With DFT (r2SCAN), we obtain for WTi4C4N (space group #166) a field gradient Vzz (W) of -10.2 ×10²¹ V/m², a field gradient's asymmetry (W) of 0.00, a field gradient Vzz (N) of -0.36 ×10²¹ V/m², a field gradient's asymmetry (N) of 0.00, a quadrupole coupling size (N) of 0.180 MHz and a highest NQR line (N) of 0.135 MHz.
Calculations on Sr3Na3Sb2P (space group #189) with r2SCAN+rVV10 yield a field gradient Vzz (Na) of 0.45 ×10²¹ V/m², a field gradient's asymmetry (Na) of 0.78, a quadrupole coupling size (Na) of 1.13 MHz, a highest NQR line (Na) of 0.617 MHz, a field gradient Vzz (Sr) of 3.66 ×10²¹ V/m² and a field gradient's asymmetry (Sr) of 0.19.
With DFT (r2SCAN), we obtain for Ag2SnTeO6 (space group C2/m) a field gradient Vzz (Ag) of -4.53 ×10²¹ V/m², a field gradient's asymmetry (Ag) of 0.45, a field gradient Vzz (Sn) of -0.70 ×10²¹ V/m², a field gradient's asymmetry (Sn) of 0.81, a field gradient Vzz (Te) of 1.27 ×10²¹ V/m² and a field gradient's asymmetry (Te) of 0.87.
Calculations on Re4ThSi2 (space group #58) with DFT (r2SCAN) yield a field gradient Vzz (Th) of -11.2 ×10²¹ V/m², a field gradient's asymmetry (Th) of 0.77, a quadrupole coupling size (Th) of 843 MHz and a highest NQR line (Th) of 232 MHz.
With DFT (r2SCAN), we obtain for Co8PdS8 (space group Fm-3m) a field gradient Vzz (Co) of -3.58 ×10²¹ V/m², a field gradient's asymmetry (Co) of 0.26, a quadrupole coupling size (Co) of 36.4 MHz and a highest NQR line (Co) of 7.74 MHz.
With DFT (r2SCAN), we obtain for Ca3UN4 (space group P2/c) a field gradient Vzz (U) of -22.3 ×10²¹ V/m² and a field gradient's asymmetry (U) of 0.84.
Calculations on CdNaPSe4 (space group #82) with r2SCAN+rVV10 yield a field gradient Vzz (P) of 0.34 ×10²¹ V/m², a field gradient's asymmetry (P) of 0.00, a field gradient Vzz (Se) of 46.0 ×10²¹ V/m² and a field gradient's asymmetry (Se) of 0.36.
With r2SCAN+rVV10, we obtain for CsZnO (space group Immm) a field gradient Vzz (Cs) of -9.97 ×10²¹ V/m², a field gradient's asymmetry (Cs) of 0.11, a quadrupole coupling size (Cs) of 0.827 MHz, a highest NQR line (Cs) of 0.177 MHz, a field gradient Vzz (Zn) of 18.0 ×10²¹ V/m² and a field gradient's asymmetry (Zn) of 0.35.
With r2SCAN+rVV10, we obtain for Sn2Ag14Te9 (space group #2) a field gradient Vzz (Sn) of -4.46 ×10²¹ V/m² and a field gradient's asymmetry (Sn) of 0.60.
With DFT (r2SCAN), we obtain for Ti6BP2 (space group #189) a field gradient Vzz (B) of -0.76 ×10²¹ V/m², a field gradient's asymmetry (B) of 0.00, a quadrupole coupling size (B) of 0.742 MHz, a highest NQR line (B) of 0.371 MHz, a field gradient Vzz (P) of 0.51 ×10²¹ V/m² and a field gradient's asymmetry (P) of 0.00.
Calculations on Al2Ir2NiFeZr2 (space group #115) with DFT (r2SCAN) yield a field gradient Vzz (Zr) of 0.68 ×10²¹ V/m², a field gradient's asymmetry (Zr) of 0.70, a quadrupole coupling size (Zr) of 2.88 MHz, a highest NQR line (Zr) of 0.802 MHz, a field gradient Vzz (Fe) of 0.22 ×10²¹ V/m² and a field gradient's asymmetry (Fe) of 0.00.
Calculations on ZnNi2La2 (space group #71) with DFT (r2SCAN) yield a field gradient Vzz (La) of -8.20 ×10²¹ V/m², a field gradient's asymmetry (La) of 0.68, a quadrupole coupling size (La) of 40.9 MHz, a highest NQR line (La) of 8.32 MHz, a field gradient Vzz (Ni) of 6.18 ×10²¹ V/m² and a field gradient's asymmetry (Ni) of 0.01.
Calculations on Ac2SnI2 (space group R-3m) with r2SCAN+rVV10 yield a field gradient Vzz (Ac) of 4.27 ×10²¹ V/m², a field gradient's asymmetry (Ac) of 0.00, a field gradient Vzz (Sn) of 0.45 ×10²¹ V/m², a field gradient's asymmetry (Sn) of 0.00, a field gradient Vzz (I) of -3.32 ×10²¹ V/m² and a field gradient's asymmetry (I) of 0.00.
Calculations on RhMgSrGe2 (space group #119) with DFT (r2SCAN) yield a field gradient Vzz (Sr) of -0.03 ×10²¹ V/m², a field gradient Vzz (Mg) of 0.34 ×10²¹ V/m², a field gradient's asymmetry (Mg) of 0.00, a quadrupole coupling size (Mg) of 1.63 MHz, a highest NQR line (Mg) of 0.488 MHz and a field gradient Vzz (Rh) of 0.50 ×10²¹ V/m².
With r2SCAN+rVV10, we obtain for C15H13Cl3N4O3S (space group #2) a field gradient Vzz (S) of -21.8 ×10²¹ V/m², a field gradient's asymmetry (S) of 0.76, a quadrupole coupling size (S) of 36.5 MHz and a highest NQR line (S) of 19.9 MHz.
With DFT (r2SCAN), we obtain for Ti4ON (space group #109) a field gradient Vzz (O) of 0.71 ×10²¹ V/m², a field gradient's asymmetry (O) of 0.26, a quadrupole coupling size (O) of 0.442 MHz, a highest NQR line (O) of 0.131 MHz, a field gradient Vzz (N) of 0.26 ×10²¹ V/m² and a field gradient's asymmetry (N) of 0.22.
Calculations on NbBiSe (space group #12) with DFT (r2SCAN) yield a field gradient Vzz (Bi) of -66.2 ×10²¹ V/m², a field gradient's asymmetry (Bi) of 0.49, a quadrupole coupling size (Bi) of 676 MHz, a highest NQR line (Bi) of 110 MHz, a field gradient Vzz (Nb) of 2.61 ×10²¹ V/m² and a field gradient's asymmetry (Nb) of 0.04.
With r2SCAN+U+rVV10, we obtain for MnGeI4 (space group #12) a field gradient Vzz (Mn) of 0.115 ×10²¹ V/m², a field gradient's asymmetry (Mn) of 0.87, a quadrupole coupling size (Mn) of 0.921 MHz, a highest NQR line (Mn) of 0.249 MHz, a field gradient Vzz (Ge) of 0.33 ×10²¹ V/m² and a field gradient's asymmetry (Ge) of 0.33.
With r2SCAN+rVV10, we obtain for LaPS4 (space group #14) a field gradient Vzz (La) of 5.99 ×10²¹ V/m², a field gradient's asymmetry (La) of 0.71, a quadrupole coupling size (La) of 29.8 MHz, a highest NQR line (La) of 6.05 MHz, a field gradient Vzz (P) of -1.87 ×10²¹ V/m² and a field gradient's asymmetry (P) of 0.84.
With DFT (r2SCAN), we obtain for YbNbF7 (space group P21/m) a field gradient Vzz (Nb) of 4.12 ×10²¹ V/m², a field gradient's asymmetry (Nb) of 0.16, a quadrupole coupling size (Nb) of 31.9 MHz and a highest NQR line (Nb) of 5.31 MHz.
Calculations on Pd2CoSe4 (space group #12) with DFT (r2SCAN) yield a field gradient Vzz (Co) of 1.03 ×10²¹ V/m², a field gradient's asymmetry (Co) of 0.48, a quadrupole coupling size (Co) of 10.5 MHz and a highest NQR line (Co) of 2.20 MHz.
Calculations on AlB2-type MoB2 with DFT (r2SCAN) yield a field gradient Vzz (Mo) of 2.88 ×10²¹ V/m², a field gradient's asymmetry (Mo) of 0.00, a quadrupole coupling size (Mo) of 1.53 MHz, a highest NQR line (Mo) of 0.459 MHz, a field gradient Vzz (B) of 0.38 ×10²¹ V/m² and a field gradient's asymmetry (B) of 0.00.
With DFT (r2SCAN), we obtain for Sc2Zn5Ga (space group Cmcm) a field gradient Vzz (Ga) of 0.76 ×10²¹ V/m², a field gradient's asymmetry (Ga) of 0.23, a quadrupole coupling size (Ga) of 3.15 MHz and a highest NQR line (Ga) of 1.59 MHz.
Calculations on Co2YSiP (space group #107) with DFT (r2SCAN) yield a field gradient Vzz (Si) of 3.49 ×10²¹ V/m², a field gradient's asymmetry (Si) of 0.00, a field gradient Vzz (P) of 3.73 ×10²¹ V/m² and a field gradient's asymmetry (P) of 0.00.
Calculations on C24H24Cl6Cu2N4O8 (space group #2) with r2SCAN+rVV10 yield a field gradient Vzz (Cu) of -17.6 ×10²¹ V/m², a field gradient's asymmetry (Cu) of 0.03, a quadrupole coupling size (Cu) of 93.5 MHz and a highest NQR line (Cu) of 46.8 MHz.
Calculations on Pd4Hf2ScSi4 (space group #71) with DFT (r2SCAN) yield a field gradient Vzz (Sc) of -1.93 ×10²¹ V/m², a field gradient's asymmetry (Sc) of 0.02, a quadrupole coupling size (Sc) of 10.3 MHz, a highest NQR line (Sc) of 2.20 MHz, a field gradient Vzz (Hf) of 10.5 ×10²¹ V/m² and a field gradient's asymmetry (Hf) of 0.91.
With r2SCAN+rVV10, we obtain for SnRb2Te3 (space group #2) a field gradient Vzz (Sn) of 10.6 ×10²¹ V/m² and a field gradient's asymmetry (Sn) of 0.91.
With DFT (r2SCAN), we obtain for ScWSi (space group Pnma) a field gradient Vzz (Sc) of 1.27 ×10²¹ V/m², a field gradient's asymmetry (Sc) of 0.41, a quadrupole coupling size (Sc) of 6.75 MHz, a highest NQR line (Sc) of 1.42 MHz, a field gradient Vzz (W) of 14.4 ×10²¹ V/m² and a field gradient's asymmetry (W) of 0.95.
With DFT (r2SCAN), we obtain for GaZn2La8 (space group #12) a field gradient Vzz (Zn) of -2.69 ×10²¹ V/m², a field gradient's asymmetry (Zn) of 0.46, a quadrupole coupling size (Zn) of 7.95 MHz, a highest NQR line (Zn) of 2.30 MHz, a field gradient Vzz (Ga) of -4.67 ×10²¹ V/m² and a field gradient's asymmetry (Ga) of 0.73.
Calculations on Zn3WZr4 (space group #123) with DFT (r2SCAN) yield a field gradient Vzz (W) of 21.9 ×10²¹ V/m² and a field gradient's asymmetry (W) of 0.00.
Calculations on Ta9Mn2S6 (space group #189) with DFT (r2SCAN) yield a field gradient Vzz (Mn) of 5.38 ×10²¹ V/m², a field gradient's asymmetry (Mn) of 0.05, a quadrupole coupling size (Mn) of 42.9 MHz and a highest NQR line (Mn) of 12.9 MHz.
Calculations on NpBi2AgO8 (space group #2) with DFT (r2SCAN) yield a field gradient Vzz (Ag) of -2.21 ×10²¹ V/m², a field gradient's asymmetry (Ag) of 0.63, a field gradient Vzz (Bi) of 29.3 ×10²¹ V/m², a field gradient's asymmetry (Bi) of 0.84, a quadrupole coupling size (Bi) of 299 MHz and a highest NQR line (Bi) of 46.8 MHz.